At the HSE06 level, KTlSiS3 (#12) shows a calculated band gap of 2.95 eV.

According to HSE06, manganese scandium sulfide (Mn3Sc3S8) (#12) has a calculated band gap of 1.02 eV.

According to HSE06, Al2Ge5O13 (#2) has a calculated band gap of 4.83 eV.

According to HSE06, LiSrYSe3 (C2/m) has a calculated band gap of 2.11 eV.